Calculated properties

Compound, Space group, Method, Compression modulus [GPa]
ZrSnO3, R-3, DFT-r2SCAN, 30
TaWTi2C4, R3m, PET-OMAD-S (machine-learned potential), 278